Computed values

* Ag₄Cu intermetallic [I4/mmm], neutral v_Ag defect (next to 8 Ag and 4 Cu), 25-atom host supercell: GGA-PBEsol density of states N(E) averaged over approximately EF ± 0.4 eV 0.270 states/eV per atom
* Hf₄CuP (hafnium copper phosphide) [P4/mcc]: r2SCAN meta-GGA density of states N(E) averaged over approximately EF ± 0.4 eV 0.767 states/eV per atom
* YGa₂Sb (yttrium gallium antimonide) [P4/mmm], neutral Hᵢ defect, 32-atom host supercell: GGA-PBEsol density of states N(E) averaged over approximately EF ± 0.4 eV 0.355 states/eV per atom
* LiCu₃ intermetallic [R3̄m]: HISS density of states N(E) averaged over approximately EF ± 0.4 eV 0.222 states/eV per atom
* Hf2TaNbGe2 [Immm]: HSE06 hybrid DFT density of states N(E) averaged over approximately EF ± 0.4 eV 0.356 states/eV per atom
* Ba₂SrAg₆ intermetallic [P3̄1m], neutral v_Ba defect, 27-atom host supercell: GGA-PBEsol density of states N(E) averaged over approximately EF ± 0.4 eV 0.387 states/eV per atom
* Sr₂AuIn₆ intermetallic [P3̄m1], Sn_In defect, 1/36 substitution: HSE12s density of states N(E) averaged over approximately EF ± 0.4 eV 0.440 states/eV per atom
* Ru₉Zn₇Sb₈ (ruthenium zinc antimonide) [Fm3̄m], In_Zn defect (8-fold site), 1/7 substitution: optB88-vdW density of states N(E) averaged over approximately EF ± 0.4 eV 0.496 states/eV per atom
* ScNb2O6 [P21/c]: r2SCAN meta-GGA density of states N(E) averaged over approximately EF ± 0.4 eV 0.391 states/eV per atom
* Sr₂Ag₄AlPbGe₂ [C2]: HSE06 hybrid DFT density of states N(E) averaged over approximately EF ± 0.4 eV 0.282 states/eV per atom, energy of mixing ΔE_mix (reference states: SrAg₂PbGe and SrAg₂AlGe, both in space group Imm2) -6.374 meV/atom
* SrPt₃Si₂ (strontium platinum silicide) [P6/mmm], Sb_Si defect, dopant: Sb, 5.56%: GGA-PBEsol density of states N(E) averaged over approximately EF ± 0.4 eV 0.495 states/eV per atom
* Ca₂RhNiZn intermetallic [Cm]: r2SCAN meta-GGA density of states N(E) averaged over approximately EF ± 0.4 eV 0.497 states/eV per atom, maximum phonon frequency at Γ (simulation cell) 228.3 cm-1